compound & symmetry & theory & result \\
\hline
UBC (uranium borocarbide) & Cmcm & r2SCAN & ρ 11.88 g/cm3; E$_{compound}$ − E$_{competing}$ phases -57 meV per atom; cohesive energy E$_c$ 6.95 eV per atom; density of states at the Fermi level 0.73 per eV per atom \\
C4 Ta3 Ti1 & Pm$\bar{3}$m & r2SCAN & ρ 12.17 g/cm3; cohesive energy E$_c$ 8.19 eV per atom; density of states at the Fermi level 0.29 per eV per atom \\